First-principles data

At the r²SCAN with spin–orbit coupling level, YAsSe (space group Pnma) (remark: The undoped crystal's own electrons and holes change the coefficient by 10 μV/K or more up to 10¹⁹ per cm³ at 300 K, up to 10²⁰ at 600 K and up to 10²⁰ at 900 K, and the second set's often at heavier doping and lower temperature too. Those values, of which some even have their sign reversed, hang on the gap, and on giving electrons and holes the same relaxation time. r2SCAN usually makes a gap too narrow) shows an undoped electrical conductivity over relaxation time at room temperature of 1.6 ×10¹⁸ per Ω m s, an undoped electrical conductivity over relaxation time at 600 K of 7.4 ×10¹⁸ per Ω m s and an undoped electrical conductivity over relaxation time at 900 K of 16 ×10¹⁸ per Ω m s.